MgCdS2 (Cm) by SOGGA → volume 23.4 Å³/atom
Cs2Se5 (P212121) by r²SCAN+rVV10 → nearest neighbours (Se–Se) 2.33 Å, nearest neighbours (Cs–Se) 3.52 Å